Simulation summary

PBEsol+DMFT gives Rh7Ti (Fm-3m) a linear specific heat coefficient γ of 21.072 mJ/(mol K²).
PBEsol+DMFT predicts that CrTiTaC3 (Imm2) has a linear specific heat coefficient γ of 25.296 mJ/(mol K²).
PBEsol+DMFT gives VS (P-6m2) (at the lattice parameters of TiS) a linear specific heat coefficient γ of 8.414 mJ/(mol K²).
PBEsol+DMFT gives GaCo2Hf (P42/mmc) a linear specific heat coefficient γ of 11.084 mJ/(mol K²).
PBEsol+DMFT gives MnTiSb (P4/nmm) a linear specific heat coefficient γ of 5.148 mJ/(mol K²).
PBEsol+DMFT predicts that NbScB2 (Amm2) has a linear specific heat coefficient γ of 6.164 mJ/(mol K²).
PBEsol+DMFT gives CoPt2W (Cmcm) (pressurized to 4 GPa) a linear specific heat coefficient γ of 15.696 mJ/(mol K²).
PBEsol+DMFT predicts that Nb2RuNi (P4/mmm) has a linear specific heat coefficient γ of 10.372 mJ/(mol K²).
PBEsol+DMFT predicts that GaCoRuTi (F-43m) has a linear specific heat coefficient γ of 1.184 mJ/(mol K²).
PBEsol+DMFT gives GaCu2Ni3 (P2/m) a linear specific heat coefficient γ of 11.580 mJ/(mol K²).
PBEsol+DMFT gives In3RuMg2 (R-3m) a linear specific heat coefficient γ of 5.646 mJ/(mol K²).
PBEsol+DMFT predicts that CuNiP2 (P-3m1) has a linear specific heat coefficient γ of 3.312 mJ/(mol K²).